compound; symmetry; functional; result
BaZrO3; R-3c; PET-OMAD-S (machine-learned potential); unit-cell volume (hexagonal axes, 30 atoms) 438.6 Å³
MgZr3Co4; C2/m; r2SCAN; "unit-cell volume 250.7 Å³; number of formula units Z 2"
TiSbTe; Immm; PBEsol; "unit-cell volume 268.5 Å³; number of formula units Z 4"
Ba2AgSbO6; I4/m; r2SCAN; "unit-cell volume 292.0 Å³; number of formula units Z 2; volume per atom 14.60 Å³"
PbCdTeO6; P312; r2SCAN+rVV10; "unit-cell volume (Z = 1) 119.5 Å³; volume per atom 13.28 Å³"
C20H20MnN2O8; P-1; r2SCAN+rVV10; "unit-cell volume (51 atoms) 454.4 Å³; volume per atom 8.910 Å³"
Ca2Rh; Pnma; PBEsol; unit-cell volume (Z = 4) 290.2 Å³
BaTmPuO6; P-31c; r2SCAN; "unit-cell volume (18 atoms) 312.1 Å³; volume per atom 17.34 Å³"
2H-CuGaO2; P63/mmc; WC; "unit-cell volume 87.78 Å³; number of atoms in the cell 8"
face-centered cubic Al; -; EAM (force field); unit-cell volume (4 atoms) 66.44 Å³
CaLu2HfO4F4; I-4; r2SCAN; "unit-cell volume 299.8 Å³; number of atoms in the cell 24; volume per atom 12.49 Å³"
Al2SeSI2; P-1; BEEF-vdW; "unit-cell volume 435.2 Å³; number of formula units Z 2; volume per atom 36.26 Å³"